Formula, Symmetry, Theory, Result
SbAsF8, P2_1/m, r2SCAN+rVV10, conventional cell volume 296.0 Å³; number of formula units Z 2; volume per atom 14.80 Å³
TiNF, I41md, r²SCAN, unit-cell volume (12 atoms) 148.6 Å³
BaTaO3, Pm-3m, GGA-PBEsol, unit cell volume 67.68 Å³; number of formula units Z 1
AlGa3N2As2, R3m, MACE-MPA-0 (machine-learned potential), cell volume V (hexagonal axes) 408.4 Å³; number of formula units Z 3